First-principles data

r²SCAN + SOC predicts that triclinic KMgH₉C₂O₁₀ in P1̄ has a r2SCAN-calculated gap including spin-orbit effects of 5.79 eV. r²SCAN + SOC predicts that tetragonal LiCd₂InS₄ in I4̄2m has a r2SCAN-calculated gap including spin-orbit effects of 2.13 eV. r²SCAN + SOC gives monoclinic PbTiO₃ (PTO) in P2/c a r2SCAN-calculated gap including spin-orbit effects of 3.03 eV. r²SCAN + SOC gives monoclinic K₂Ca₆Si₄O₁₅ in P2/c a r2SCAN-calculated gap including spin-orbit effects of 5.65 eV. r²SCAN + SOC gives trigonal K₂AgRhBr₆ in P3̄m1 a r2SCAN-calculated gap including spin-orbit effects of 1.26 eV. r²SCAN + SOC gives BaSrSn in Pnma a r2SCAN-calculated gap including spin-orbit effects of 0.30 eV. r²SCAN + SOC predicts that monoclinic HgCd₄Cl₈ in C2/m has a r2SCAN-calculated gap including spin-orbit effects of 1.91 eV. r²SCAN + SOC gives monoclinic K₂Lu(CO₃)(PO₄) in P2₁/m a r2SCAN-calculated gap including spin-orbit effects of 5.04 eV. r²SCAN + SOC predicts that trigonal KMgCoH₆ in P312 has a r2SCAN-calculated gap including spin-orbit effects of 2.56 eV. r²SCAN + SOC predicts that orthorhombic C₉H₂₀N₄ in Cmc2₁ has a r2SCAN-calculated gap including spin-orbit effects of 5.23 eV. r²SCAN + SOC predicts that CsSeO2F in P21/m has a r2SCAN-calculated gap including spin-orbit effects of 3.88 eV. r²SCAN + SOC predicts that rhombohedral AcOF (actinium oxyfluoride) in R3̄m has a r2SCAN-calculated gap including spin-orbit effects of 4.32 eV.